Crystal  Space group  Theory  ΔE_coh (AFQMC − DFT) [eV atom⁻¹]
BaMgAsF  P4/nmm  AFQMC on cohesion (against r²SCAN+rVV10)  -0.26
pseudocubic Si3P4  P-43m  AFQMC on cohesion (against r²SCAN)  0.09
LiCdSb  #186  AFQMC on cohesion (against r²SCAN)  0.06
PbS3  Aea2  AFQMC on cohesion (against r²SCAN+rVV10)  -0.01
Ca4N2BrF  R-3m  AFQMC on cohesion (against r²SCAN)  -0.17